DFT results

formula; space group; theory; result
Al7P6Sb; Cm, no. 8; PET-OMat-S (machine-learned potential); "cell volume V 615.3 Å³; number of formula units Z 2"
ScAg2BO4; I-4, no. 82; SevenNet-0 (machine-learned potential); "cell volume V 201.5 Å³; number of atoms in the cell 16"
Ti2PtPdIn2; P-6m2; LDA; "cell volume V 98.80 Å³; number of formula units Z 1"
LiMgZn2GaO5; P21; r²SCAN; "cell volume V 456.4 Å³; number of formula units Z 4"
TaAl2O5; P1, no. 1; r²SCAN; cell volume V (48 atoms) 466.1 Å³
CaCuSb; P4/nmm; OFR2; cell volume V (Z = 2) 133.9 Å³
GaAuGeSe4; I-4, no. 82; r²SCAN; "cell volume V 350.1 Å³; number of atoms in the cell 14"
Hg2SeTe; I212121, no. 24; SevenNet-l3i5+D3(BJ) (machine-learned potential); "cell volume V (32 atoms) 1026 Å³; volume per atom 32.07 Å³"
Al2ZrSc3Si4; Amm2, no. 38; r²SCAN; "cell volume V 345.0 Å³; number of formula units Z 2"
CrCo8; I4/mmm; MACE-MPA-0 (machine-learned potential); "cell volume V 195.3 Å³; number of formula units Z 2"
BiTlCs2Se3; P213, no. 198; r2SCAN+rVV10; cell volume V (Z = 4) 1049 Å³
GaMg2Li; Fm-3m, no. 225; LAK; "cell volume V 293.5 Å³; number of atoms in the cell 16"
Pd2MnSm2Sb4; I4/mmm, no. 139; PBE; "cell volume V 838.4 Å³; number of formula units Z 4; volume per atom 23.29 Å³"
cubic FeBaO3; -; HSE06; cell volume V (Z = 1) 61.17 Å³
Ti4In2B2C; R-3m; r²SCAN; "cell volume V (hexagonal axes, Z = 3) 373.4 Å³; volume per atom 13.83 Å³"
TiNb2O6; P-3m1, no. 164; PBEsol; "cell volume V 88.33 Å³; number of formula units Z 1; volume per atom 9.815 Å³"